Au (Im-3m)
functional: r2SCAN+D3(BJ)
unit cell volume (2 atoms): 35.10 Å³